Simulation summary

LaY2In2 in Cmcm was studied in r2SCAN meta-GGA, where its DOS at E_F equals 0.94 per eV per atom.

Within r2SCAN meta-GGA, V3NiAu in I4mm is found to have a DOS at E_F of 0.82 per eV per atom.

Within r²SCAN+rVV10, CrHf3S8 in R-3m is found to have a DOS at E_F of 0.50 per eV per atom.

Within r2SCAN meta-GGA, TiNbZn4 in Pmmm is found to have a DOS at E_F of 0.51 per eV per atom.

LiBaTe2 in P4/nmm was studied in r²SCAN+rVV10, where its DOS at E_F equals 0.12 per eV per atom.

Within r2SCAN meta-GGA, Y2Ir3CuAl4 in P-4m2 is found to have a DOS at E_F of 0.57 per eV per atom.

SnBi2Te in P4/nmm was studied in r²SCAN+rVV10, where its DOS at E_F equals 0.14 per eV per atom.

Within r2SCAN meta-GGA, CaAg6Sn6 in Immm is found to have a DOS at E_F of 0.33 per eV per atom.

Fe2Co2Ni3 in C2/m was studied in r2SCAN meta-GGA, where its DOS at E_F equals 0.88 per eV per atom.

Sc4Ta2Ga3C3 in C2/c was studied in r2SCAN meta-GGA, where its DOS at E_F equals 0.35 per eV per atom.

Within r²SCAN+U, CrTa2O6 in P42/mnm is found to have a DOS at E_F of 0.21 per eV per atom.

Cu3Au6Ga2 in P-1 was studied in r2SCAN meta-GGA, where its DOS at E_F equals 0.27 per eV per atom.

Within r2SCAN meta-GGA, Y2Ni2Cu in Immm is found to have a DOS at E_F of 0.56 per eV per atom.

Within r2SCAN meta-GGA, SC16 gallium(III) arsenide is found to have a DOS at E_F of 0.002 per eV per atom.

Rh4IrAl5 in P4/mmm was studied in r2SCAN meta-GGA, where its DOS at E_F equals 0.22 per eV per atom.

Within r2SCAN meta-GGA, Y4Co3Zn in Pmm2 is found to have a DOS at E_F of 0.56 per eV per atom.